strained cells' stresses (r²SCAN+rVV10) run on ordered In0.25Ga0.75Te (space group P6_3mc, hexagonal) finished: longitudinal elastic constant supplied to AMSET = 46 GPa